Compound & Symmetry & Method & Result \\
\hline
cubic LiZrIrSi & F-43m & HSE06 & unit-cell volume (16 atoms) 233.8 Å³ \\
rhombohedral Li2SiWO6 & R3 & HSE06 & unit-cell volume (hexagonal axes, Z = 3) 291.3 Å³ \\
orthorhombic CaNiSnGe2 & Fmm2 & PBEsol & unit-cell volume 393.8 Å³; number of atoms in the cell 20 \\
monoclinic Ag2HSeI & P2_1/m & r2SCAN & unit-cell volume 250.6 Å³; number of atoms in the cell 10 \\
orthorhombic Sc4Sb3Te & Cmmm & r2SCAN & unit-cell volume 407.0 Å³; number of atoms in the cell 16 \\
Tl3RhO6 & R-3 & r2SCAN & unit-cell volume (hexagonal axes) 834.0 Å³; number of atoms in the cell 60 \\
NaAlTe2 & I-42d & r²SCAN+rVV10 & unit-cell volume 527.2 Å³; number of atoms in the cell 16 \\
trigonal MnInMoF6 & P-31c & r²SCAN+U & unit-cell volume 319.3 Å³; number of atoms in the cell 18 \\
ruthenarsenite (RuAs) & - & r2SCAN & unit-cell volume 121.8 Å³; number of formula units Z 4; volume per atom 15.22 Å³ \\
cubic La3SnO & Pm-3m & r²SCAN+rVV10 & unit-cell volume 127.7 Å³; number of formula units Z 1 \\
orthorhombic Zr3S & Cmcm & r²SCAN+rVV10 & unit-cell volume 310.2 Å³; number of atoms in the cell 16 \\
rhombohedral InF3 & R-3c & PBEsol & unit-cell volume (hexagonal axes) 360.4 Å³; number of formula units Z 6 \\